DFT results

Calculations on CaTa2O6 in P4/mmm with GAM yield a cell volume V of 123.1 Å³, a number of formula units Z of 1 and a volume per atom of 13.68 Å³.
Calculations on ordered Sn0.25Si0.75 in P-6m2 with PBEsol yield a cell volume V of 185.8 Å³ and a number of atoms in the cell of 8.
With HSE06+D3, we obtain for InGeTe3 in P-31m a cell volume V (10 atoms) of 297.0 Å³.
Calculations on rock salt PbS with PET-MAD-S 1.6 (machine-learned potential) yield a cell volume V (8 atoms) of 214.2 Å³.
With LDA, we obtain for CaZn2O3 in Immm a cell volume V (Z = 2) of 131.8 Å³ and a volume per atom of 10.98 Å³.
Calculations on ordered Ge0.4Si0.6C in Cm with PET-OMat-S (machine-learned potential) yield a cell volume V of 222.6 Å³ and a number of atoms in the cell of 20.
With WC, we obtain for WMoAuAl5 in Pmm2 a cell volume V (Z = 1) of 121.0 Å³.
With LDA, we obtain for body-centered cubic Ti a cell volume V of 31.66 Å³, a number of atoms in the cell of 2 and a volume per atom of 15.83 Å³.